According to r²SCAN+rVV10, tetragonal TlYTe4 (P4/nbm, #125) has a unit-cell volume of 394.8 Å³, a number of formula units Z of 2 and a volume per atom of 32.90 Å³.
At the vdW-DF2 level, monoclinic CrS shows a unit cell volume of 149.5 Å³ and a number of formula units Z of 4.
According to DFT (r2SCAN), monoclinic Nd3Pd5Sn5 (C2/m, #12) has a unit cell volume of 1134 Å³ and a number of formula units Z of 4.
At the DFT (r2SCAN) level, hexagonal BaMg6In4 (P-6m2, #187) shows a cell volume V of 284.0 Å³ and a number of formula units Z of 1.